{"formula": "chalcopyrite CuBSe₂", "sg": "I4̄2d", "xc": "DFT-PBEsol", "volume of the unit cell (16 atoms) [Å³]": 265.7}
{"formula": "RbKAuAs", "sg": "Ama2", "xc": "PET-OMat-S+D3(BJ) (machine-learned potential)", "unit cell volume [Å³]": 484.6, "number of formula units Z": 4}
{"formula": "cubic perovskite SrNbO₃", "sg": "Pm3̄m", "xc": "DFT-PBEsol", "volume of the unit cell (Z = 1) [Å³]": 64.72, "volume per atom [Å³]": 12.94}
{"formula": "TaNb₂N₃", "sg": "P6̄m2", "xc": "DFT-PBEsol", "unit cell volume [Å³]": 63.82, "number of atoms in the cell": 6}
{"formula": "AlZr₄Se₈", "sg": "F4̄3m", "xc": "r2SCAN+rVV10", "unit cell volume [Å³]": 1257, "number of atoms in the cell": 52}
{"formula": "Ga₄BAs₅", "sg": "I4̄m2", "xc": "BLYP+D3(BJ)", "cell volume V [Å³]": 426.0, "number of atoms in the cell": 20}
{"formula": "CaZnSn", "sg": "P6₃/mmc", "xc": "DFT-HSE06", "unit cell volume [Å³]": 152.7, "number of atoms in the cell": 6}
{"formula": "In₃BP₃Sb", "sg": "Amm2", "xc": "r2SCAN+SOC", "unit cell volume (Z = 2) [Å³]": 379.8}
{"formula": "MgS₂O₇", "sg": "C2/c", "xc": "DFT-PBE", "conventional cell volume (40 atoms) [Å³]": 538.4, "volume per atom [Å³]": 13.46}
{"formula": "ordered Hf₀.₅Zr₀.₂₅Ti₀.₂₅O₂", "sg": "C222", "xc": "PET-MAD-S 1.6+D3(BJ) (machine-learned potential)", "volume of the unit cell (24 atoms) [Å³]": 321.0}
{"formula": "BeCu₂GeSeS₃", "sg": "Cm", "xc": "DFT-PBEsol", "cell volume V [Å³]": 280.8, "number of formula units Z": 2}
{"formula": "RuNi2Si6", "sg": "P-3m1", "xc": "DFT-r2SCAN", "cell volume [Å³]": 122.2, "number of atoms in the cell": 9, "volume per atom [Å³]": 13.57}